Formula; Symmetry; System; Theory; Remark; Result
C14 Laves phase Mg2Eu; -; (10-10) surface, 5.4 Å thick film; PBEsol; -; "degree of spin polarisation around E_F 26.92 %; highest spin magnetic moment among all atomic sites 7.070 μ_B"
Cl2 Cs1 Tb1 Te1; Pnma; -; HSEsol; 4f levels left out; theoretical minimum vertical gap between the valence and conduction bands 2.64 eV
Ag (111)/K-ended cubic perovskite-type KMgF3 (001) interface; -; -; r2SCAN+rVV10 with HSE06 band edges; -; Schottky barrier to the conduction band 5.33 eV
F5 Pd1; C2/c; point defect H_{i}[0], simulation box of 36 atoms; r2SCAN+D3(BJ); -; density of states within about 0.4 eV of the Fermi energy 0.753 states/eV per atom
C14 SrMg2; P63/mmc; -; r²SCAN; -; "C_abs/V of a small sphere in water (400–700 nm) 32 μm²/μm³; C_abs/V of a small sphere in water (700–1350 nm) 3.1 μm²/μm³"
R-3c Cr2O3 (01-12) covered by Pmc21 AlGaN2 (100) [wurtzite (11-20)]; -; -; r2SCAN+rVV10; -; "interface separation energy 3.60 J/m^2; minimum interfacial distance 1.83 Å; interfacial dipole energy 0.0882 eV"
Ge2 Pd3 Si2 Zr1; Pm; cell parameters taken from ZrCo3Ge2Si2; HSE06; -; density of states within about 0.2 eV of the Fermi energy 0.207 states/eV per atom
Hf2 Ru1 Si2; P4/mbm; (100) surface, 18.8 Å thick film; HSE12s; -; workfunction 4.2 eV
Ni1 Pd4; P-3m1; double counting: fixed, bands: r2scan, kelvin: 600; r2SCAN+DMFT at 600 K with a fixed double counting, paramagnetic; -; "paramagnetic DMFT band gap 0.0 eV; largest long-lived local moment along one axis in paramagnetic DMFT 0.66 μ_B; largest DMFT instantaneous on-site magnetic moment (z component) 1.07 μ_B"
Mg3Cd2HgTe6; P3m1; -; PBEsol; -; lowest Γ-point phonon frequency excluding acoustic modes (imaginary reported as negative) 16.65 cm⁻¹
Co1 Si1 V1; F-43m; -; HSE06; -; theoretical band-gap energy 1.5 eV
Cr1 Hg5 Ni2 O8; P4/mmm; -; PBEsol+DMFT; -; "max. long-lived d moment (PM state) 2.916 μ_B; largest instantaneous d-shell moment m_inst 3.049 μ_B"
As3 Cu1 K3 Li1 Si1; P-6; start: r²SCAN; G0W0@r2SCAN; -; "G0W0-corrected r2SCAN minimum direct band gap 0.74 eV; difference between the direct and fundamental band gaps (G0W0 from r2SCAN) 0.00 eV"
Nb2 O7 Tl2; I212121; -; SCAN; -; ΔH_f -2.1 eV per atom
O12 P4 Th1; P-1; -; r²SCAN; -; "ratio of bulk modulus to shear modulus 1.38; longitudinal sound velocity 4.95 km/s; v_t 3.01 km/s; Debye sound velocity v_D 3.32 km/s; θ_Debye 416 K; minimum phonon thermal conductivity 1.1 W/mK"
Hf2 Ru5 Si2 Ta1; P4/mbm; 99Ru Mössbauer spectrum; r²SCAN; -; site-averaged isomer shift δ_IS (rel. to Ru metal) -0.22 mm/s
Br10 O4 Pb9; P4/n; -; r2SCAN+rVV10; -; "energy above the convex hull 0.0 meV/atom; cohesion energy 3.54 eV per atom; D_calc 7.25 g/cc; heat of formation with spin-orbit effects included -1.081 eV per atom"
Ac1 Np2 O7 Rb2; P21; -; r2SCAN+U; -; "neptunium 6d occupation number per atom 1.5; occupied Np 6d band centre relative to the VBM -3.97 eV; neptunium 5f occupation number per atom 3.7; occupied Np 5f band centre relative to the VBM -1.45 eV; oxygen 2p occupation number per atom 4.7; occupied O 2p band centre relative to the VBM -3.13 eV"
ordered Hf0.5Zr0.5O2; Pc; Al_{Hf}–Y_{Zr} complex, ordered alloy; HSE06; -; total magnetic moment in charge state -2 0 μ_B
F8 Na1 Np2; P-1; -; r2SCAN+U; -; "ρλ figure of merit along the worst transport axis 424 ×10⁻¹⁶ Ω m²; spin polarization of the current 100 %"
I-42d CuGaSe2 (110)/I-42d ZnGeAs2 (110) stack; -; -; r2SCAN+rVV10 with HSE06 band edges; -; "valence band step from the substrate to the film -0.437 eV; conduction band step from the substrate to the film -0.0947 eV"
Hg4 S1 Se1 Te2; P-42m; -; Stillinger-Weber (force field); -; "single-crystal elastic constant C44 20.92 GPa; Hill-averaged Poisson ratio 0.348; v_L (polycrystal) 2.963 km/s; aggregate shear-wave velocity V_S 1.430 km/s; Θ_D (elastic) 154.1 K"
sillimanite (Al2SiO5); -; point defect Ti_{Al}, 4c (0.15, 0.25, 0.36); r2SCAN with HSE06 band edges; -; "zero-phonon line (ZPL) for hole capture at q = 0 4.43 eV; reorganization energy for hole capture by the q = 0 defect 1.55 eV; mean phonon energy of the q → q + 1 hole-capture transition with q = 0 82 meV; lower bound on the Huang–Rhys factor S for hole capture in charge state 0 19.0; classical hole capture barrier (q = 0) 1.34 eV; luminescence band maximum for radiative capture of a hole by the defect with charge 0 2.88 eV"
Ag2 Fe1 Ga1 O4; P-3m1; -; r2SCAN+U; -; "Ag-projected mean phonon frequency 123 cm⁻¹; Fe-projected mean phonon frequency 245 cm⁻¹; Ga-projected mean phonon frequency 229 cm⁻¹; O-projected mean phonon frequency 451 cm⁻¹"